First-principles data

TaLuN₂ [P6₃/mmc]; TM; unit cell volume 92.28 Å³; number of formula units Z 2; volume per atom 11.53 Å³
ScAg4 [I4/m]; PBEsol; unit cell volume 171.7 Å³; number of formula units Z 2
ZnBeGe₂N₄ [I4̄]; r2SCAN; volume of the unit cell 164.4 Å³; number of formula units Z 2
Mn₄AsBr₅ [P1]; r2SCAN+U; conventional cell volume (Z = 1) 288.1 Å³
Ru₂BaC₂ [Fddd]; r2SCAN; unit cell volume (Z = 8) 592.0 Å³
SmLiO₂ [Pnma]; r2SCAN; unit cell volume 213.8 Å³; number of formula units Z 4
SbCH₃Cl₂ [P2₁/m]; r2SCAN+rVV10; cell volume (Z = 2) 248.8 Å³
LiAgScInO4 [P21/m]; r2SCAN; unit cell volume (16 atoms) 197.8 Å³
hcp Cd [P63/mmc]; PET-OMat-S (machine-learned potential); unit cell volume 45.32 Å³; number of atoms in the cell 2
Zr₄Sr₃BaSe₁₂ [Pm]; r2SCAN; conventional cell volume 533.0 Å³; number of formula units Z 1
PdNa₂F₄ [P2₁/c]; SevenNet-0 (machine-learned potential); cell volume V 204.2 Å³; number of formula units Z 2
MgSr₃GeN₄ [Pnna]; r2SCAN; unit-cell volume 589.7 Å³; number of formula units Z 4